Computed values

r²SCAN+rVV10 shifted to the HSE06 gap predicts that monoclinic RaSrSiS4 [P2_1/m] has an absorption threshold for vertical transitions at α = 1 μm⁻¹ of 4.53 eV, a computed absorption edge offset above Eg of 0.31 eV, an absorption threshold for vertical transitions at α = 10 μm⁻¹ of 4.93 eV, a coefficient of direct absorption for 589 nm light of 0.00 per μm and an ideal PCE at 0.5 μm absorber thickness (direct transitions only) of 0.0 %.
r²SCAN shifted to the HSE06 gap predicts that trigonal PbTiTeO6 [P-31c] has a computed absorption edge offset above Eg of 1.25 eV, an absorption threshold for vertical transitions at α = 10 μm⁻¹ of 4.37 eV, a coefficient of direct absorption for 589 nm light of 0.00 per μm and an ideal PCE at 0.5 μm absorber thickness (direct transitions only) of 3.5 %.
r²SCAN with HSE06 band edges predicts that Mg replacing Ga in orthorhombic Ga5As3S3 [Pmm2] (2g (0, 0.35, 0.03)) (remark: further charges may be stable) has a ZPL (e⁻ capture at q = 0) of 1.22 eV, a Franck–Condon shift for electron capture at charge 0 of 0.57 eV, an average phonon energy for electron capture in charge state 0 of 30 meV, a lower bound on the electron–phonon coupling strength (Huang–Rhys S) for electron capture at defect charge 0 of 19.3, a classical nonradiative multiphonon (NMP) barrier for electron capture in charge state 0 of 0.18 eV and a luminescence peak if a centre of charge 0 captures an electron radiatively of 0.65 eV.
HSE06 predicts that Sn substituting for Zn (5-fold site) in CaZn2Al2 [P4/nmm] (5% Sn) has a density of states within about 0.4 eV of the Fermi energy of 0.290 states/eV per atom.
r²SCAN+rVV10 with HSE06 band edges gives N replacing O in triclinic C6H5K2NaO7 [P-1] (site multiplicity 2, Wyckoff letter i, coordinates 0.41, 0.09, 0.2) a zero-phonon line (ZPL) for hole capture at q = -1 of 3.62 eV, a Franck–Condon relaxation energy on hole trapping by the -1 charge state of 0.85 eV, a mean phonon energy Eph for capture of a hole by the -1 charge state of 97 meV, a lower-bound estimate of the Huang–Rhys parameter S for hole trapping in charge state -1 of 8.8, a crossing-point barrier for nonradiative multiphonon hole capture by the center in charge state -1 of 2.26 eV and a peak photon energy emitted if hole capture by the -1 charge state is radiative of 2.77 eV.
r²SCAN with HSE06 band edges predicts that the Y3Si5/AlSb(001) interface (remark: this method failed a lab check: a barrier's change between two contacts on one III–V crystal; this method failed a lab check: a barrier's change between two nitrides or other such compounds on Si or Ge) has an electron barrier height of 0.698 eV and a hole barrier height of 0.873 eV.
r²SCAN+rVV10 predicts that triclinic C4H12F3FeN2O4S [P-1] has a ΔE_hull of 128 meV atom⁻¹, a cohesive energy of 4.23 eV/atom and a crystallographic density Dx of 2.20 g/cm^3.
r2SCAN gives VRuB3 [Cmcm] (remark: metallic, and in good metals electrons carry most of the heat) a K/G of 1.76, a longitudinal sound velocity of 8.68 km/s, a vt of 4.93 km/s, a mean sound speed of 5.49 km/s, a T_Debye of 797 K and a minimum lattice thermal conductivity of 2.5 W m-1 K-1.
r2SCAN predicts that cubic DyTl [Pm-3m] has a volume-normalized absorption cross section of a small nanosphere in water (400–700 nm) of 15 μm²/μm³ and a volume-normalized absorption cross section of a small nanosphere in water (700–1350 nm) of 4.0 μm²/μm³.
r2SCAN predicts that monoclinic Na2TiTe3O12 [C2/m] has an effective mass of holes in the a direction of 1.2 m₀ and a b-axis hole mass mh,b of 2.8 m₀.
PBEsol predicts that hexagonal Ti2TaVC4 [P6_3/mmc] has a bulk modulus K of 299 GPa.
r²SCAN+rVV10 shifted to the HSE06 gap predicts that C8H6N2 [P212121] has a refractive index in the long-wavelength limit of 1.89, a clamped-ion dielectric permittivity ε(∞) of 3.59, a real part of the complex refractive index at 589 nm of 1.97, a long-wavelength refractive-index anisotropy of 0.375, a birefringence Δn at 589 nm of 0.433 and a νd of 14.